Simulation summary

At the r2SCAN+rVV10 level, In3Al3SiS8 in P-1 shows a volume of the conventional unit cell of 757.2 Å³ and a number of atoms in the cell of 30.

At the PET-MAD-S 1.6 (machine-learned potential) level, MgCdSeS in I41md shows a unit cell volume of 326.9 Å³, a number of formula units Z of 4 and a volume per atom of 20.43 Å³.

At the rev-vdW-DF2 level, YNiSi3 in Cmmm shows a volume of the unit cell of 325.2 Å³ and a number of atoms in the cell of 20.

According to DFT-HSE06, ZrPtCoAl in F-43m (remark: not the ground state) has a cell volume of 251.2 Å³, a number of atoms in the cell of 16 and a volume per atom of 15.70 Å³.

According to MACE-MPA-0 (machine-learned potential), Zr2Pd3NiAl2 in P3m1 has a unit cell volume (8 atoms) of 134.2 Å³ and a volume per atom of 16.77 Å³.

According to DFT-r2SCAN, VO2 in R-3 has a conventional cell volume (hexagonal axes, 36 atoms) of 461.9 Å³ and a volume per atom of 12.83 Å³.

According to DFT-r2SCAN, LiBi2NbO6 in R3 has a cell volume (hexagonal axes) of 402.0 Å³ and a number of atoms in the cell of 30.

At the DFT-PBEsol level, LiLaPt2Al2 in P-3m1 shows a unit-cell volume (Z = 1) of 110.7 Å³.

At the DFT-PBEsol level, Ba5Sr2 in R-3m shows a volume of the conventional unit cell (hexagonal axes) of 1180 Å³ and a number of formula units Z of 3.

According to r2SCAN+SOC, Na3Tl2Br5 in C2/m has a volume of the conventional unit cell of 622.0 Å³ and a number of atoms in the cell of 20.

According to DFT-PBEsol, ScZr2In in I4/mmm has a conventional cell volume (Z = 2) of 173.0 Å³.

At the DFT-r2SCAN level, Ba2Bi2OSe4 in P2_12_12_1 shows a cell volume (36 atoms) of 1090 Å³ and a volume per atom of 30.29 Å³.